Mg3WO6 (space group R-3), Va(W), on the 3b lattice site at 0, 0, 0.5 / r2SCAN with HSE06 band edges / transition level (3+/4+) below E_c: 3.85 eV / double acceptor level (2-/-) above E_v: 2.09 eV / double acceptor level (2-/-) below E_c: 2.72 eV / transition level (4-/2-) above E_v: 3.14 eV / transition level (4-/2-) below E_c: 1.67 eV